First-principles data

DFT-r2SCAN gives Ba4Sc2Hf2O11 (I4/mmm, No. 139) a cell volume V (Z = 2) of 580.3 Å³. DFT-r2SCAN predicts that La8PdSn2 (C2/m, No. 12) has a conventional cell volume of 719.4 Å³ and a number of atoms in the cell of 22. rev-vdW-DF2 predicts that TlGa5O8F2 (C2/m) has a cell volume V of 743.7 Å³ and a number of formula units Z of 4. rev-vdW-DF2 gives Ru2Cl3I3 (Amm2, No. 38) a unit cell volume of 437.3 Å³ and a number of formula units Z of 2. PET-OMAD-S (machine-learned potential) gives AuCu2Zn (P4/mmm) a cell volume V of 53.04 Å³, a number of formula units Z of 1 and a volume per atom of 13.26 Å³. rev-vdW-DF2 gives Nb3MoSe6Te2 (Pm, No. 6) a unit cell volume (Z = 1) of 275.3 Å³ and a volume per atom of 22.94 Å³. DFT-r2SCAN gives TaHf7Si8 (Pmmm) a unit cell volume (Z = 1) of 276.2 Å³. r2SCAN+rVV10 gives W4Se2STe5 (Cm, No. 8) a volume of the unit cell (24 atoms) of 570.9 Å³.